DFT results

We ran r2SCAN+U on MgCr<sub>2</sub>O<sub>2</sub>(PO<sub>4</sub>)<sub>2</sub> (P1) and found that its shear elastic modulus is 69.4 GPa, its E is 175 GPa, its Poisson coefficient is 0.26, its mass density is 3.52 g/cm³, its bulk modulus under hydrostatic loading is 119 GPa and its elastic anisotropy index Aᵁ is 1.1.